r2SCAN run on CdO (Fm-3m, cubic), +0.8% (001) biaxial strain finished: lowest optical phonon frequency at Γ (imaginary shown as negative) = 241.9 cm^-1
SevenNet-0 (machine-learned potential) run on InPO4 (F-43m, cubic) finished: lowest optical phonon frequency at Γ (imaginary shown as negative) = -114.9 cm^-1
HSE06 run on AgIr7 (P4/mmm) finished: lowest optical phonon frequency at Γ (imaginary shown as negative) = 53.08 cm^-1
rVV10 run on CH5NO2 (Pc), at 3 GPa finished: lowest optical phonon frequency at Γ (imaginary shown as negative) = 54.52 cm^-1
HSE06 run on Cs2K2Mg4SbAs3 (I4mm, tetragonal), +0.75% (001) biaxial strain finished: lowest optical phonon frequency at Γ (imaginary shown as negative) = 50.06 cm^-1
HSE06 run on GaInNAs (Pmn21, orthorhombic) finished: lowest optical phonon frequency at Γ (imaginary shown as negative) = 76.00 cm^-1
vdW-DF-C09 run on MgTi2O4 spinel (Fd-3m, cubic), +2% uniaxial deformation along [001] finished: lowest optical phonon frequency at Γ (imaginary shown as negative) = 167.7 cm^-1
PET-OMAD-S (machine-learned potential) run on ordered AlAs0.4Sb0.6 (R-3m, rhombohedral), -1% (11-20) biaxial strain finished: lowest optical phonon frequency at Γ (imaginary shown as negative) = 50.68 cm^-1